Simulation summary

According to DFT (LDA), PdAuIn2 (P-3m1) has an electronic density of states near the Fermi level (within about 0.2 eV) of 0.421 states/eV per atom and an avg. Fermi velocity v<sub>F</sub> of 9.077 10⁵ m/s. According to r2SCAN+SOC, Ag4Mg2InGa (P4/mmm) has an electronic density of states near the Fermi level (within about 0.2 eV) of 0.195 states/eV per atom. According to DFT-PBEsol, SnB<sub>2</sub>VO<sub>6</sub> (R-3) (uniaxially strained by -0.8% along [0001]) has an electronic density of states near the Fermi level (within about 0.2 eV) of 0.513 states/eV per atom, a DOS spin polarization near E<sub>F</sub> of 100 %, a highest spin moment of any atom of 0.849 μB, a strain energy of 0.179 meV/atom and a uniaxial normal stress (compression negative) of -0.597 GPa. According to rVV10, WTlOBr<sub>4</sub> (C2/m) ((100) plane strained biaxially by +1.6%, remaining dimensions unchanged) has an electronic density of states near the Fermi level (within about 0.2 eV) of 0.925 states/eV per atom and an avg. in-plane stress (+ = tension) of 2.159 GPa.